Simulation summary

Calculations on antifluorite magnesium silicide with PBEsol+D3(BJ) yield a lowest optical phonon frequency at Γ (imaginary shown as negative) of 289.7 cm⁻¹.
Calculations on a nanosheet of rhombohedral antimony triselenide (2-layer-thick film) with PBE+D3(BJ) yield a cleavage energy of 0.42 J/m².